First-principles data

Bi1 I1 Se1 (Pnma, no. 62) by r2SCAN+rVV10 shifted to the HSE06 gap → calculated absorption onset energy minus bandgap 0.07 eV, E_onset (direct absorption, α = 10/μm) 2.60 eV, linear absorption coefficient (direct transitions, 589 nm) 0.00 per μm, ideal PCE at 0.5 μm absorber thickness (direct transitions only) 17.2 %
S1 Sn1 (Fddd, no. 70) by r2SCAN+rVV10 shifted to the HSE06 gap → calculated absorption onset energy minus bandgap 0.54 eV, E_onset (direct absorption, α = 10/μm) 1.66 eV, linear absorption coefficient (direct transitions, 589 nm) 24 per μm, ideal PCE at 0.5 μm absorber thickness (direct transitions only) 10.3 %
Au2 Cl2 Se1 (P1̄, no. 2) by r2SCAN+rVV10 shifted to the HSE06 gap → calculated absorption onset energy minus bandgap 0.78 eV, E_onset (direct absorption, α = 10/μm) 1.41 eV, ideal PCE at 0.5 μm absorber thickness (direct transitions only) 7.2 %
I4 Nb1 (Cmc2₁, no. 36) by r2SCAN+rVV10 shifted to the HSE06 gap → calculated absorption onset energy minus bandgap 0.40 eV, E_onset (direct absorption, α = 10/μm) 1.78 eV, linear absorption coefficient (direct transitions, 589 nm) 19 per μm, ideal PCE at 0.5 μm absorber thickness (direct transitions only) 22.1 %
Bi1 O1 Sb1 Sr4 (Cmcm, no. 63) by r2SCAN shifted to the HSE06 gap with spin–orbit coupling → calculated absorption onset energy minus bandgap 0.31 eV, E_onset (direct absorption, α = 10/μm) 2.18 eV, linear absorption coefficient (direct transitions, 589 nm) 8.6 per μm, ideal PCE at 0.5 μm absorber thickness (direct transitions only) 24.8 %
Ba2 O5 Os1 Rb1 (Immm, no. 71) by r2SCAN shifted to the HSE06 gap → calculated absorption onset energy minus bandgap 0.02 eV, E_onset (direct absorption, α = 10/μm) 2.71 eV, linear absorption coefficient (direct transitions, 589 nm) 0.00 per μm, ideal PCE at 0.5 μm absorber thickness (direct transitions only) 9.2 %
Bi2 Cu1 Sb1 Se5 (Cmc2₁, no. 36) by r2SCAN+rVV10 shifted to the HSE06 gap → calculated absorption onset energy minus bandgap 0.12 eV, E_onset (direct absorption, α = 10/μm) 1.49 eV, linear absorption coefficient (direct transitions, 589 nm) 43 per μm, ideal PCE at 0.5 μm absorber thickness (direct transitions only) 19.5 %
Ca2 Mn1 O6 V1 (P2₁/m, no. 11) by r2SCAN+U shifted to the HSE06 gap → calculated absorption onset energy minus bandgap 0.19 eV, E_onset (direct absorption, α = 10/μm) 2.57 eV, linear absorption coefficient (direct transitions, 589 nm) 0.75 per μm, ideal PCE at 0.5 μm absorber thickness (direct transitions only) 17.8 %
NbSe2I2 (C2/m) by r2SCAN+rVV10 shifted to the HSE06 gap → calculated absorption onset energy minus bandgap 0.14 eV, E_onset (direct absorption, α = 10/μm) 2.79 eV, linear absorption coefficient (direct transitions, 589 nm) 1.9 per μm, ideal PCE at 0.5 μm absorber thickness (direct transitions only) 21.0 %
Ag1 Ca1 P1 (Pnma, no. 62) by r2SCAN shifted to the HSE06 gap → calculated absorption onset energy minus bandgap 0.53 eV, E_onset (direct absorption, α = 10/μm) 2.10 eV, linear absorption coefficient (direct transitions, 589 nm) 10 per μm, ideal PCE at 0.5 μm absorber thickness (direct transitions only) 21.6 %
Ba1 O8 Te1 V2 (C2/m, no. 12) by r2SCAN shifted to the HSE06 gap → calculated absorption onset energy minus bandgap 0.38 eV, E_onset (direct absorption, α = 10/μm) 2.94 eV, linear absorption coefficient (direct transitions, 589 nm) 0.00 per μm, ideal PCE at 0.5 μm absorber thickness (direct transitions only) 4.7 %
Ge1 K2 Mn1 Se4 (I4̄2m, no. 121) by r2SCAN+rVV10 shifted to the HSE06 gap → calculated absorption onset energy minus bandgap 0.26 eV, E_onset (direct absorption, α = 10/μm) 3.16 eV, linear absorption coefficient (direct transitions, 589 nm) 0.00 per μm, ideal PCE at 0.5 μm absorber thickness (direct transitions only) 6.1 %